[r²SCAN+U+rVV10] Cl6 Cu2 In1 (C2/c): energy above the convex hull = 62 meV per atom, DOS(EF) = 0.10 per eV per atom, bare electronic specific heat coefficient γ = 2.07 mJ/(mol K²), calculated density = 3.61 g/cm3
[DFT-r2SCAN] amorphous Fe–Ni–B (73 at.% Fe, 7 at.% Ni and 20 at.% B) (remark: a learned potential made the glass): S_vib at T = 300 K = 2.97 k_B per atom, zero-point energy per atom = 48.8 meV per atom